Computed values

1. thallium neodymium molybdenum oxide TlNdMo2O8 [P4/nnc]: r2SCAN meta-GGA ΔE_f -2.43 eV atom⁻¹
2. body-centered cubic Li(110) deposited on orthorhombic Y4C5(110), lattice match 2: r2SCAN+rVV10 ideal work of separation 1.39 J/m2, shortest interatomic distance across the interface 2.07 Å, contact potential across the interface -0.319 eV
3. KNaSnS3 [Cmcm]: r2SCAN+rVV10 computed bandgap energy 1.28 eV
4. tetragonal CaMoO4(001) with an orthorhombic GeAsSe(001) overlayer: r2SCAN+rVV10 with HSE06 band edges valence-band edge of GeAsSe above that of CaMoO4 2.18 eV, conduction-band edge of GeAsSe above that of CaMoO4 -0.36 eV
5. SrScAg5 intermetallic [I-4m2]: r2SCAN meta-GGA lowest zone-center optical phonon frequency (negative if imaginary) 53.00 cm-1
6. glassy O0.5714In0.1429Ga0.1429Zn0.1429, substitutional Se on the In site: HSE06 hybrid DFT (remark: this method missed its lab check; a learned potential made the glass; only 3 of 6 sites gave a value; often inside a band) site-to-site standard deviation of the vertical transition level (+2 → +3) relative to the valence band maximum 0.25 eV, site-to-site standard deviation of the vertical transition level (+1 → +2) relative to the valence band maximum 0.10 eV
7. Ge5Si2C [Cmm2], at 4 GPa: r2SCAN meta-GGA lowest zone-center optical phonon frequency (negative if imaginary) 92.40 cm-1
8. a-Sc0.7B0.3O1.5/4H-SiC heterojunction: r2SCAN with hybrid band edges (remark: a learned potential made the glass) ΔE_v (barrier for holes) 2.459 eV